First-principles data

Task: estimate the r2SCAN, of the electrons alone, at long wavelengths result for S$_{4}$ScTa (space group P2/m, no. 10).
Answer: birefringence 1.254 and refractive index 3.296

Task: estimate the r2SCAN, of the electrons alone, at long wavelengths result for BeF$_{2}$ (space group P1, no. 1).
Answer: birefringence 0.011 and refractive index 1.241
Experiment gives BeF2 (amorphous) a refractive index of 1.275 (visible light, printed wavelength doubtful).

Q: What does r2SCAN, of the electrons alone, at long wavelengths give for Na2InAlS4 (space group I-4)?
A: The birefringence is 0.003 and the refractive index is 2.015.

Q: What does r2SCAN, of the electrons alone, at long wavelengths give for Al$_{2}$BaTe$_{4}$ (space group P4/nbm, no. 125)?
A: The birefringence is 0.223 and the refractive index is 2.487.

Task: estimate the r2SCAN, of the electrons alone, at long wavelengths result for ThSe3 (space group P21/m).
Answer: birefringence 0.424 and refractive index 2.537

Task: estimate the r2SCAN, of the electrons alone, at long wavelengths result for K$_{2}$O$_{3}$Si (space group Cmcm, no. 63).
Answer: birefringence 0.020 and refractive index 1.547
In the lab, K2O3Si (phase not stated) shows a refractive index of 1.521 (at 589 nm, middle principal value, 298 K).

Q: What does r2SCAN, of the electrons alone, at long wavelengths give for needle-like SrHfSe3 (space group Pnma)?
A: The birefringence is 0.308 and the refractive index is 2.782.

Q: What does r2SCAN, of the electrons alone, at long wavelengths give for LiBeSnF7 (space group P21/c)?
A: The birefringence is 0.014 and the refractive index is 1.314.

Task: estimate the r2SCAN, of the electrons alone, at long wavelengths result for ordered Cs$_{0.4}$K$_{1.6}$UO$_{4}$ (space group C2/m, no. 12).
Answer: birefringence 0.228 and refractive index 1.913

Task: estimate the r2SCAN, of the electrons alone, at long wavelengths result for Br$_{3}$RbSn (space group R3c, no. 161).
Answer: birefringence 0.115 and refractive index 2.046

Task: estimate the r2SCAN, of the electrons alone, at long wavelengths result for KS$_{2}$Sc (space group R$\bar{3}$m, no. 166).
Answer: birefringence 0.365 and refractive index 2.268

Q: What does HSE06, of the electrons alone, at long wavelengths give for ordered Ga$_{0.5}$Al$_{0.5}$P (space group P$\bar{4}$m2, no. 115)?
A: The birefringence is 0.001 and the refractive index is 2.840.